DFT-PBEsol run on CaY2Au3 intermetallic (P4/mmm, no. 123) finished: volume of the unit cell (6 atoms) = 135.8 Å³
MACE-MPA-0 (machine-learned potential) run on cubic Heusler Mn3Ge (Fm-3m, no. 225) finished: volume of the unit cell (16 atoms) = 192.2 Å³
DFT-r2SCAN run on Ca2YMg2Ge2O12As (I4_1/acd, no. 142) finished: volume of the unit cell = 1875 Å³, number of formula units Z = 8
DFT-PBE run on PdNi4 (R-3m) finished: volume of the unit cell (hexagonal axes, 15 atoms) = 179.5 Å³
revTPSS run on Al2AsSb (R3m) finished: volume of the unit cell (hexagonal axes, 12 atoms) = 313.8 Å³
MACE-MPA-0 (machine-learned potential) run on Pb4C3Ge (P-43m, no. 215) finished: volume of the unit cell = 176.9 Å³, number of formula units Z = 1
DFT-r2SCAN run on SrNiSn2Pb (Imm2) finished: volume of the unit cell (10 atoms) = 255.4 Å³
PET-OMat-S+D3(BJ) (machine-learned potential) run on silver bismuth oxide AgBiO2 (R-3m, no. 166) finished: volume of the unit cell (hexagonal axes, Z = 3) = 221.0 Å³
DFT-r2SCAN run on Tl2GeS3 (Cmc2_1, no. 36) finished: volume of the unit cell = 709.9 Å³, number of formula units Z = 4
DFT-r2SCAN run on Pd6AuZn3 intermetallic (P2_1/m, no. 11) finished: volume of the unit cell (20 atoms) = 292.0 Å³
PET-OMat-S (machine-learned potential) run on Zn3CdSeTe3 (Amm2, no. 38) finished: volume of the unit cell (16 atoms) = 475.7 Å³, volume per atom = 29.73 Å³
PET-OMAD-S (machine-learned potential) run on MgY2Ga2 intermetallic (P4/mbm, no. 127) finished: volume of the unit cell = 226.1 Å³, number of formula units Z = 2